Simulation summary

With PBEsol, we obtain for CuO [P42/mmc] a unit cell volume of 42.67 Å³ and a number of atoms in the cell of 4.

Calculations on monoclinic V3NbO8 [Cm] with MACE-MPA-0 (machine-learned potential) yield a unit cell volume (Z = 2) of 305.8 Å³ and a volume per atom of 12.74 Å³.

With r²SCAN+U, we obtain for monoclinic Cu3BiFr2F11 [Pm] a unit cell volume (Z = 2) of 575.3 Å³.

Calculations on BiAu3O6 [R3m] with r²SCAN yield a unit cell volume (hexagonal axes) of 492.9 Å³ and a number of formula units Z of 3.

With HSE06, we obtain for NaLiMnBr4 [I-4] a unit cell volume (14 atoms) of 473.9 Å³ and a volume per atom of 33.85 Å³.

With rSCAN, we obtain for RhNiAl2 [Fm-3m] a unit cell volume of 201.5 Å³ and a number of atoms in the cell of 16.

With MACE-MPA-0 (machine-learned potential), we obtain for monoclinic ordered BaCaSi0.5Ge0.5O4 [Pm] a unit cell volume of 229.1 Å³ and a number of atoms in the cell of 14.

Calculations on rhombohedral MnNiO2 [R-3m] with r²SCAN+rVV10 yield a unit cell volume (hexagonal axes) of 233.8 Å³, a number of atoms in the cell of 24 and a volume per atom of 9.740 Å³.

With PBEsol, we obtain for trigonal GaIn2Sb3 [P3m1] a unit cell volume (6 atoms) of 195.8 Å³.

With HSE06, we obtain for monoclinic CrCa5Se6 [C2/m] a unit cell volume (24 atoms) of 603.6 Å³.

Calculations on orthorhombic HfGeTe3 [Pnma] with r²SCAN+rVV10 yield a unit cell volume of 632.8 Å³ and a number of formula units Z of 4.

Calculations on Sc2SSe2 [Immm] with LDA yield a unit cell volume of 214.5 Å³ and a number of atoms in the cell of 10.

Calculations on fcc Ar with PET-OMAD-S+D3(BJ) (machine-learned potential) yield a unit cell volume (4 atoms) of 155.9 Å³.

With rVV10, we obtain for HgB2C8P8 [P-3m1] a unit cell volume of 458.2 Å³ and a number of formula units Z of 1.

Calculations on monoclinic Ga2Cu4Pt5Ni [C2/m] with PBEsol yield a unit cell volume of 317.4 Å³ and a number of atoms in the cell of 24.

Calculations on hexagonal AuMo4GeC2 [P-6m2] with PBEsol yield a unit cell volume (Z = 1) of 106.8 Å³.

With PET-OMat-S (machine-learned potential), we obtain for trigonal Al3NPAs [P3m1] a unit cell volume (6 atoms) of 107.6 Å³.

With PET-OMat-S (machine-learned potential), we obtain for tetragonal InAu2Tm2 [P4/mbm] a unit cell volume of 229.8 Å³, a number of formula units Z of 2 and a volume per atom of 22.98 Å³.

Calculations on δ-HfN with SCAN yield a unit cell volume (8 atoms) of 90.97 Å³.

Calculations on In4PbBi4 [I4/m] with r²SCAN+rVV10 yield a unit cell volume (Z = 2) of 525.2 Å³ and a volume per atom of 29.18 Å³.

With GFN1-xTB (tight binding), we obtain for tetragonal GeSi5 [I-4m2] a unit cell volume of 268.1 Å³ and a number of atoms in the cell of 12.

Calculations on monoclinic RuAsSe [P21/c] with PBEsol yield a unit cell volume (Z = 4) of 207.5 Å³.

With rigid-ion Morse (force field), we obtain for tetragonal ordered Sn0.5Ge0.5O2 [I41md] a unit cell volume (24 atoms) of 256.5 Å³.

Calculations on triclinic C4H5N3O2 [P1] with rVV10 yield a unit cell volume (14 atoms) of 129.7 Å³ and a volume per atom of 9.263 Å³.